When As on Se's site in 1T-HfSe2 [P-3m1] (in the growth that favours it most) is calculated with r²SCAN+rVV10 with HSE06 band edges (remark: further charges may be stable), the midgap formation energy is 1.01 eV.